triclinic Y$_{11}$Nb$_3$O$_{24}$ (space group #1), p-type carriers; r2SCAN + SOC (remark: The holes are so heavy that they may hop rather than move in bands, which the calculation assumes); Seebeck coefficient at 900 K (doping 1e+18 per cm³): 808 μV/K; Seebeck coefficient at 900 K (doping 1e+19 per cm³): 609 μV/K; Seebeck coefficient at 900 K (doping 1e+20 per cm³): 411 μV/K; Seebeck coefficient at 900 K (doping 1e+21 per cm³): 211 μV/K
tetragonal VRu$_2$Rh (space group #123); r2SCAN meta-GGA; net magnetic moment: 0.00 μB/atom